DFT results

crystal & symmetry & system & method & result \\
\hline
Er$_{4}$Os$_{7}$Ge$_{6}$ & Im-3m, #229 & - & r²SCAN & shear modulus 96.6 GPa; Young's modulus 247 GPa; Poisson ratio 0.28; density 14.2 g/cm³; hydrostatic bulk modulus 188 GPa; universal anisotropy index 0.00 \\
Tb2MnVO8 & I-4m2 & - & r²SCAN & density 5.74 g/cm³; energy above competing phases 27 meV/atom \\
BaScAu$_{2}$Sb$_{2}$ & P-3m1, #164 & - & r2SCAN+rVV10 & interband ε2 (0.5 eV) 14; interband ε2 (0.75 eV) 13; interband ε2 (1 eV) 13; interband ε2 (1.25 eV) 13; interband ε2 (1.5 eV) 23; interband ε2 (2 eV) 19 \\
PdBrCl & P2$_{1}$/c, #14 & - & r2SCAN+rVV10 & energy above hull 13 meV/atom; cohesive energy 2.96 eV/atom; density 5.04 g/cm³ \\
Cu$_{2}$HgSnS$_{3}$Te & Cm, #8 & - & r²SCAN & density 5.949 g/cm³; mean distance to the nearest neighbour 2.397 Å; lattice constant a 8.133 Å; lattice constant b 8.128 Å; lattice constant c 6.917 Å; β of the conventional cell 125.1 ° \\
Sr$_{2}$Ca$_{2}$Sb$_{2}$O & I4/mmm, #139 & - & r2SCAN and r2SCAN+rVV10 & static permittivity 17.1 \\
Fe$_{6}$TlGe & P4/mmm, #123 & - & r²SCAN & lowest optical phonon at the zone centre (negative if imaginary) 100.5 cm⁻¹ \\
FeSb$_{2}$O$_{6}$ & P4$_{2}$/mnm, #136 & (1 1 0) surface, terminated by 3 O over Fe$_{2}$Sb$_{4}$O$_{6}$ & r²SCAN & work function 5.71 eV \\